Computed values

r²SCAN+U run on tetragonal double perovskite Sr2GaSbO6 finished: crystallographic density Dx = 6.30 g/cm3, energy relative to competing phases = -13 meV atom⁻¹; vs expt.: density 6.22 g/cm³ (tetragonal)
HSEsol run on AgCd26Se26At (space group #160) finished: crystallographic density Dx = 5.76 g/cm3, energy relative to competing phases = 11 meV atom⁻¹
r2SCAN run on RbMoTeO6 (space group #162) finished: crystallographic density Dx = 4.407 g/cm3, avg. NN distance rNN = 2.069 Å, a-axis length = 5.354 Å, c lattice constant = 12.29 Å
PBEsol run on Co3Al2 (space group #139) finished: crystallographic density Dx = 6.82 g/cm3, energy relative to competing phases = 81 meV atom⁻¹, D(EF) = 0.78 per eV per atom
r2SCAN run on BeSi2B2 (space group #62) finished: crystallographic density Dx = 2.71 g/cm3, energy relative to competing phases = 143 meV atom⁻¹, cohesive energy Ec = 5.02 eV per atom
r²SCAN+rVV10 run on Tl2Cu2SiTe4 (space group Ibam) finished: crystallographic density Dx = 7.24 g/cm3, energy relative to competing phases = 43 meV atom⁻¹, cohesive energy Ec = 3.24 eV per atom, D(EF) = 0.08 per eV per atom
r²SCAN+rVV10 run on a-Al–Mg–O–N (33.3 at.% Al, 14.3 at.% Mg, 28.8 at.% O and 23.6 at.% N) (remark: a learned potential made the glass) finished: dens. = 2.969 g/cm3, elastic modulus = 165.859 GPa, average cation coordination number = 4.179, average bond length = 1.910 Å, ΔEf = -2.236 eV per atom
r2SCAN run on YAlTeO6 (space group P312) finished: crystallographic density Dx = 5.28 g/cm3, energy relative to competing phases = -11 meV atom⁻¹, cohesive energy Ec = 5.60 eV per atom
r2SCAN run on GaNb3N6 (space group #11) finished: crystallographic density Dx = 6.67 g/cm3, energy relative to competing phases = 73 meV atom⁻¹, cohesive energy Ec = 6.00 eV per atom
r2SCAN run on LiAlSi2As4 (space group Pc) finished: crystallographic density Dx = 3.72 g/cm3, energy relative to competing phases = 19 meV atom⁻¹, cohesive energy Ec = 3.61 eV per atom
r2SCAN run on amorphous Co89Sc11 (remark: a learned potential made the glass) finished: dens. = 7.939 g/cm3, mean coordination number ⟨r⟩ = 12.525, average bond length = 2.577 Å, ΔEf = 0.011 eV per atom
r²SCAN+rVV10 run on a-In–Sn–O (24.7 at.% In, 12.7 at.% Sn and 62.5 at.% O) (remark: a learned potential made the glass) finished: dens. = 6.731 g/cm3, elastic modulus = 107.515 GPa, average cation coordination number = 5.683, average bond length = 2.126 Å, ΔEf = -1.775 eV per atom